Computed values

Crystal; Symmetry; System; Method; Remark; Result
triclinic Al4NP2Sb; P1, #1; -; DFT-PBEsol; -; "density of states N(E) averaged over approximately EF ± 0.4 eV 0.152 states/eV per atom; total energy minus that of the Pm configuration in which 46% of pairs are unlike -3.390 meV/atom"
hexagonal Gd2PdSi3; P6/mmm, #191; -; DFT (r2SCAN); -; "imaginary dielectric function ε2 (interband only) at 0.5 eV 24; imaginary dielectric function ε2 (interband only) at 0.75 eV 16; imaginary dielectric function ε2 (interband only) at 1 eV 16; imaginary dielectric function ε2 (interband only) at 1.25 eV 17; imaginary dielectric function ε2 (interband only) at 1.5 eV 18; imaginary dielectric function ε2 (interband only) at 2 eV 21"
hexagonal HfMn3B2; P6/mmm, #191; -; DFT (r2SCAN); -; "total DOS at the Fermi energy calculated with SOC 0.44 per eV per atom; E_coh (SOC) 5.06 eV per atom"
(100) monoclinic BaSiC surface; P2, #3; -; DFT (r2SCAN); -; surface energy 0.41 J m⁻²
(10-10) hexagonal La6GaSn2 surface; P-62m, #189; 14.1 Å thick film; AM05; doubtful: it includes the strain energy of another functional's geometry; surface energy 0.95 J m⁻²
orthorhombic Pd6Cu2Al; Fmmm, #69; -; DFT (r2SCAN); metallic, and in good metals electrons carry most of the heat; "B/G ratio 3.19; longitudinal sound velocity 4.87 km/s; transverse acoustic velocity 2.29 km/s; average speed of sound 2.58 km/s; Debye temperature 319 K; minimum lattice thermal conductivity 0.91 W/(m·K)"
CdSe(0001)–V interface; -; -; r2SCAN with HSE06 band edges; "this method failed a lab check: a barrier's change between two contacts on one III–V crystal; this method failed a lab check: a barrier's change between two nitrides or other such compounds on Si or Ge"; "n-type SBH -0.239 eV; p-type SBH 1.65 eV"
rhombohedral Y2Fe4Co13; R3m, #160; -; DFT (r2SCAN); -; "resistivity–mean free path product along the worst axis 17.3 ×10⁻¹⁶ Ω m²; spin polarization P of the electric current 85 %"
cubic YPd2In; Fm-3m, #225; -; DFT (r2SCAN); -; "critical temperature for superconductivity with Coulomb parameter μ* = 0.10 1.9 K; critical temperature for superconductivity with Coulomb parameter μ* = 0.16 0.88 K"
triclinic SrCuHg2F8; P-1, #2; -; r2SCAN+U; -; ΔHf -2.31 eV per atom
tetragonal Sc4ZrRu5; P4/mmm, #123; -; DFT (r2SCAN); -; "450 nm reflectance 42 %; 550 nm reflectance 44 %; 633 nm reflectance 42 %; 650 nm reflectance 41 %"
monoclinic C16H13BrO2; P21, #4; -; r2SCAN+rVV10; -; "hole mass along the b-axis 9.0 m_0; effective mass of holes in the [10−1] direction 15 m_0; hole effective mass at 17° from [101] 45 m_0"
CrVTe4; C2/m; -; r2SCAN+rVV10; -; elastic constant C46 -8.4 GPa
tetragonal RbCuBeTe2; I-4m2, #119; -; hybrid DFT (HSE06); -; "calculated minimum direct band gap 2.30 eV; calculated band gap including spin-orbit coupling 2.01 eV"
orthorhombic YGaS3; Ama2, #40; N_S center, Wyckoff site 4b, x = 0.25, y = 0.28, z = 0.23; r2SCAN+rVV10 with HSE06 band edges; further charges may be stable; "trap level Et − Ev (−1/0) 0.74 eV; trap depth Ec − Et (−1/0) 2.10 eV"
cubic scandia; Ia-3, #206; V_Sc–V_O complex; hybrid DFT (HSE06); the host may rearrange around v_O–v_Sc(+2); net magnetic moment of the defect with charge +2 1 μ_B
CuPS3; C2/m; -; DFT (r2SCAN); -; static dielectric constant κ 8.3
Ba2FeScO6; P63mc; -; r2SCAN+U; -; bulk modulus B 107 GPa
monoclinic CaScMg4; C2/m, #12; -; DFT (r2SCAN); -; "real permittivity ε′ at 633 nm -9.0; imaginary permittivity ε″ at 633 nm 20"
monoclinic Ca3PdAu; P21/c, #14; -; DFT (r2SCAN); -; ΔHf -0.66 eV per atom
tetragonal La2Ni3CuP4; P-4m2, #115; -; DFT (r2SCAN); -; "distance between the nearest nickel and phosphorus atoms 2.29 Å; distance between the nearest copper and phosphorus atoms 2.40 Å; distance between the nearest lanthanum and phosphorus atoms 3.08 Å"
F-43m BeTe(110) on I-42d CuAlSe2(110), fit 3; -; -; hybrid DFT (HSE06); this method missed its lab check; "valence band step from CuAlSe2 to BeTe 0.67 eV; conduction band step from CuAlSe2 to BeTe 0.75 eV"
monoclinic KSr2SbCl8; P2/m, #10; -; r2SCAN+rVV10; -; "formation energy relative to the convex hull 89 meV/atom; E_coh 3.65 eV per atom; crystallographic density Dx 2.75 g/cm^3; formation enthalpy with spin-orbit coupling -2.136 eV per atom"
BaGa2O4; Ama2; -; r2SCAN+D4; -; "directionally averaged hole effective mass (harmonic mean) 1.559 m_0; highest Γ-point phonon frequency of the simulation cell 808.6 cm^-1"
orthorhombic Mg2HgSnSe4; Pmm2, #25; -; DFT (r2SCAN); -; mean atomic volume 23.1 Å³ per atom
ScRhSb; Pnma; -; DFT (r2SCAN); -; "unscreened intraband plasma energy 3.40 eV; minimum unscreened ħω_p over polarizations 2.56 eV; energy of the lowest-lying plasmon 17.47 eV; absorptance averaged over the solar spectrum in the opaque limit 52 %; VLT (10 nm film) 29 %; hyperbolic bandwidth 0.00 eV"
Sr2HfRuO6; I4/m; -; DFT (r2SCAN); -; "crystallographic density Dx 7.10 g/cm^3; energy relative to competing phases 8 meV/atom; E_coh 6.17 eV per atom; N(EF) 0.28 per eV per atom"
rhombohedral NiSiF6·6H2O; R-3, #148; -; r2SCAN+U+rVV10; -; m(Ni) 1.74 μ_B
trigonal BaPdIrO6; P312, #149; -; r2SCAN and HSE06; signs depend on the cell's orientation; "piezoelectric polarisation per unit strain, e14 -0.13 C/m²; piezoelectric polarisation per unit strain, e22 -0.17 C/m²"
Ti2WIn; P4/mmm; -; DFT (r2SCAN); -; minimum optical phonon frequency ω_min at the Γ point (imaginary modes negative) 122.1 cm^-1
hexagonal molybdenum disulphide; P63/mmc, #194; Ni_Mo center, Δμ at the growth limit of lowest defect ΔHf; r2SCAN+rVV10 with HSE06 band edges; The perfect crystal gains by a distortion that a defect or a carrier set off in another calculation, so it is probably unstable at 0 K, and these numbers are for the undistorted form; "formation energy in the +2 charge state with the Fermi level at the valence band maximum 3.13 eV; formation energy in the +1 charge state with the Fermi level at the valence band maximum 2.72 eV; formation energy in the 0 charge state with the Fermi level at the valence band maximum 3.00 eV; formation energy in the -1 charge state with the Fermi level at the valence band maximum 3.95 eV; formation energy in the -2 charge state with the Fermi level at the valence band maximum 5.59 eV"
orthorhombic Ti8PbGe3; Imm2, #44; under an applied pressure of 5 GPa; DFT-PBEsol; -; mean atomic volume 15.5 Å³ per atom